Simulation summary

Al2 Cr1 Mo3 V6 (I4mm) by HSE06 -> volume 13.8 Å³/atom
B2 Fe1 Rh4 Ru1 Sc2 (P4/mbm) by r2SCAN -> log moment slope with log volume 0.40, hydrostatic bulk modulus 216 GPa
SbPS4 (P-1), S on Sb's site, site 2i at 0.14 0.98 0.34 by HSE06 -> transition level above valence band (+1/-1) 0.84 eV, transition level below conduction band (+1/-1) 1.91 eV
Al1 Ga2 In3 P6 (P3m1) by PBEsol -> elastic constant C13 38.93 GPa, elastic constant C33 157.6 GPa, elastic constant C44 31.02 GPa, Poisson's ratio (Hill average) 0.280, Vickers hardness (empirical estimate) 5.760 GPa, longitudinal speed of sound in a polycrystal 5.430 km/s
Ba2 F6 O1 V1 (Cc) by r2SCAN+U (remark: without LO-TO splitting) -> highest zone-center phonon 993 cm-1
LaRh2B2C (I4/mmm) by r2SCAN -> mean interband ε2 from 800 to 2500 nm 21
Ag2 S2 Sr1 (I41/amd), light: 405, lifetime: 1, gap: HSE06, bands: semilocal by a photovoltaic cell's simulation (drift-diffusion, with HSE06's gap and AMSET on r2SCAN's bands) -> cell efficiency under the laser at 405 nm 56.1 %, open-circuit voltage under the laser at 405 nm 2.47 V, short-circuit current per watt under the laser at 405 nm 301 mA/W, fill factor under the laser at 405 nm 76 %
Ba1 H2 In2 (P-3m1) by PBEsol (remark: without LO-TO splitting) -> highest zone-center phonon 1194 cm-1
CaFeGaO4 (Cmcm) by r2SCAN+U -> rms displacement at 298 K (Ca, a) 0.082 Å, rms displacement at 298 K (Ca, b) 0.086 Å, rms displacement at 298 K (Ca, c) 0.074 Å, rms displacement at 298 K (Fe, a) 0.086 Å, rms displacement at 298 K (Fe, b) 0.075 Å, rms displacement at 298 K (Fe, c) 0.081 Å
F6 In1 Na1 W1 (P-31c) by r2SCAN+U -> sizes of spin moments (with spin-orbit coupling, W) 0.92 μB, net spin moment (with spin-orbit coupling) 1.92 μB per formula unit
GaAl3PAs3 (P3m1), Sb substituting for P, 1 in 4 by r2SCAN -> substitution energy 1.23 eV
Am1 K1 S4 Si1 (P21) by r2SCAN+rVV10 -> effective density of valence states at 300 K 2.4e+20 per cm³, distance to the next valence band of its spin 0.01 eV, distance to the valence top of the other spin 0.70 eV